At the r²SCAN level, Eu2CdBi2 (Cmc21) shows a DOS within ~0.2 eV of E_F of 0.362 states/eV per atom, a near-E_F spin polarization of 99.01 %, an isotropic shear modulus μ (Hill approximation) of 18.34 GPa, a Young's modulus (Voigt–Reuss–Hill average) of 45.75 GPa, a largest local magnetic moment (spin contribution) of 6.976 Bohr magnetons and a Hill-averaged Poisson ratio of 0.247. At the r2SCAN+rVV10 level, the (110) surface of RhNi2Al3 (P4/mmm) (12.3 Å film) shows a DOS within ~0.2 eV of E_F of 0.450 states/eV per atom. At the r²SCAN level, the tetragonal Co4MnGe6(001) surface (I-42m, #121) (12.8-Å-thick slab) shows a DOS within ~0.2 eV of E_F of 0.352 states/eV per atom, a near-E_F spin polarization of -6.37 % and a largest local magnetic moment (spin contribution) of 4.257 Bohr magnetons. At the GGA-PBEsol level, the cubic InNbTi2(110) surface (Fm-3m, #225) (9.2-Å-thick slab) shows a DOS within ~0.2 eV of E_F of 1.266 states/eV per atom. According to GGA-PBEsol, cubic Au3Si (Pm-3m, #221) has a DOS within ~0.2 eV of E_F of 0.364 states/eV per atom, an average Fermi velocity of 7.906 10⁵ m/s, an isotropic shear modulus μ (Hill approximation) of 7.74 GPa, a Young's modulus (Voigt–Reuss–Hill average) of 22.84 GPa, a c11 of 162.7 GPa and a c12 of 141.8 GPa. At the HISS level, orthorhombic Sc4As3S (Cmmm, #65) (under biaxial strain of -2% in the (001) plane) shows a DOS within ~0.2 eV of E_F of 0.191 states/eV per atom, a strain energy E_s of 10.87 meV per atom and a half-trace of the in-plane stress tensor (compression negative) of -4.576 GPa. At the AM05 level, tetragonal PtRu (P4/mmm, #123) shows a DOS within ~0.2 eV of E_F of 1.360 states/eV per atom and an average Fermi velocity of 4.963 10⁵ m/s. At the r²SCAN level, tetragonal Al2Hg2Y (I4/mmm, #139) (cell parameters taken from YAu2Al2) shows a DOS within ~0.2 eV of E_F of 0.202 states/eV per atom. At the r²SCAN level, rhombohedral Zn3Ni2Pd2 (R-3m, #166) shows a DOS within ~0.2 eV of E_F of 0.483 states/eV per atom. At the GGA-PBEsol level, the tetragonal MnCu4Se4(001) surface (I-42m, #121) (5.6-Å-thick slab) shows a DOS within ~0.2 eV of E_F of 0.558 states/eV per atom, a near-E_F spin polarization of 95.48 % and a largest local magnetic moment (spin contribution) of 3.129 Bohr magnetons. According to MS2, tetragonal tantalum dioxide (P4_2/mnm, #136) (cell parameters taken from VO2) has a DOS within ~0.2 eV of E_F of 0.415 states/eV per atom. At the GGA-PBEsol level, TiZrNb2Si2 (I4mm) shows a DOS within ~0.2 eV of E_F of 0.488 states/eV per atom, an isotropic shear modulus μ (Hill approximation) of 51.52 GPa, a Young's modulus (Voigt–Reuss–Hill average) of 139.6 GPa, a c11 of 197.2 GPa, a c12 of 186.9 GPa and a c13 of 85.05 GPa. At the WC level, orthorhombic W2B3 (Imm2, #44) shows a DOS within ~0.2 eV of E_F of 0.266 states/eV per atom. According to r²SCAN, orthorhombic NiBaGe2 (Cmcm, #63) has a DOS within ~0.2 eV of E_F of 0.612 states/eV per atom, an isotropic shear modulus μ (Hill approximation) of 35.59 GPa, a Young's modulus (Voigt–Reuss–Hill average) of 91.05 GPa, a Hill-averaged Poisson ratio of 0.279, a v_L (polycrystal) of 4.224 km/s and a S-wave velocity of the polycrystalline material of 2.338 km/s. According to optB86b-vdW, YPd2Mg3 (P6/mmm) has a DOS within ~0.2 eV of E_F of 0.575 states/eV per atom. According to HSE, hexagonal TaTi2C (P6_3/mmc, #194) (at a pressure of 5 GPa) has a DOS within ~0.2 eV of E_F of 0.623 states/eV per atom. At the r²SCAN level, the tetragonal Ga4Co5Cr(110) surface (P4/mmm, #123) (8.0-Å-thick slab) shows a DOS within ~0.2 eV of E_F of 0.507 states/eV per atom, a near-E_F spin polarization of 8.52 % and a largest local magnetic moment (spin contribution) of 2.453 Bohr magnetons. According to optB88-vdW, ScTe (P63/mmc) (+0.75% biaxial strain in the (10-10) plane) has a DOS within ~0.2 eV of E_F of 0.641 states/eV per atom, a strain energy E_s of 1.072 meV per atom and a half-trace of the in-plane stress tensor (compression negative) of 0.770 GPa. According to HSE, orthorhombic Ta4GeSn3 (Cmmm, #65) has a DOS within ~0.2 eV of E_F of 0.419 states/eV per atom. At the rev-vdW-DF2 level, tetragonal ScTlCs2Cl6 (P4/mmm, #123) shows a DOS within ~0.2 eV of E_F of 0.182 states/eV per atom. According to r²SCAN, trigonal Al6Cu3Co (P3m1, #156) ([1-100] axis strained uniaxially by -0.5%) has a DOS within ~0.2 eV of E_F of 0.173 states/eV per atom, a strain energy E_s of 0.249 meV per atom and an axial stress under uniaxial loading (tensile positive) of -1.065 GPa. At the DFT-LDA level, orthorhombic palladium monosilicide (under biaxial strain of -2% in the (001) plane) shows a DOS within ~0.2 eV of E_F of 0.273 states/eV per atom, a strain energy E_s of 8.754 meV per atom and a half-trace of the in-plane stress tensor (compression negative) of -4.927 GPa. According to GGA-PBEsol, tetragonal MoTi2Sb (P4/mmm, #123) has a DOS within ~0.2 eV of E_F of 0.817 states/eV per atom, an average Fermi velocity of 3.055 10⁵ m/s, an isotropic shear modulus μ (Hill approximation) of 68.28 GPa, a Young's modulus (Voigt–Reuss–Hill average) of 179.0 GPa, a c11 of 227.9 GPa and a c12 of 132.4 GPa. According to GGA-PBEsol, monoclinic Ba2N2F (C2/c, #15) has a DOS within ~0.2 eV of E_F of 0.383 states/eV per atom, an isotropic shear modulus μ (Hill approximation) of 20.69 GPa, a Young's modulus (Voigt–Reuss–Hill average) of 53.61 GPa, a Hill-averaged Poisson ratio of 0.296, a v_L (polycrystal) of 3.574 km/s and a S-wave velocity of the polycrystalline material of 1.925 km/s. At the GGA-PBEsol level, Y3C2 (R-3m) (on the lattice of Y3O2) shows a DOS within ~0.2 eV of E_F of 0.565 states/eV per atom. According to HISS, the orthorhombic GaZr2Y(110) surface (Cmcm, #63) (8.3-Å-thick slab) has a DOS within ~0.2 eV of E_F of 0.743 states/eV per atom. At the r²SCAN level, SrMg2Au4Al (R-3m) shows a DOS within ~0.2 eV of E_F of 0.375 states/eV per atom. At the vdW-DF-C09 level, Pt5Ag (P4/mmm) shows a DOS within ~0.2 eV of E_F of 1.435 states/eV per atom. At the r²SCAN level, the tetragonal TaHfVC3(100) surface (I4mm, #107) (6.3-Å-thick slab) shows a DOS within ~0.2 eV of E_F of 0.535 states/eV per atom. At the MN12-L level, ScHfGa4 (F-43m) shows a DOS within ~0.2 eV of E_F of 0.367 states/eV per atom. At the r²SCAN level, a sheet of MnPdTe2 (R3m) (3 layers) shows a DOS within ~0.2 eV of E_F of 0.442 states/eV per atom, a near-E_F spin polarization of 27.56 % and a largest local magnetic moment (spin contribution) of 4.119 Bohr magnetons. At the HSEsol level, ReGe (P213) shows a DOS within ~0.2 eV of E_F of 0.495 states/eV per atom.